Computed values

Within DFT-r2SCAN, Ca2Mg(CO3)3 (Cc, No. 9) is found to have a net magnetic moment of 0.00 μB/formula unit.
Within r2SCAN+D4, Ge2AsTe3Cl (R-3m, No. 166) is found to have a net magnetic moment of 0.00 μB/formula unit.
Within r2SCAN+rVV10, UScPo3 (Cmcm, No. 63) is found to have a net magnetic moment of 2.99 μB/formula unit.
ScMn2 (Cmcm, No. 63) was studied in DFT-r2SCAN, where its net magnetic moment equals 0.1 μB/formula unit.